First-principles data

GeI2 (R-3m) / r2SCAN+rVV10 / distance to the next valence band: 0.90 eV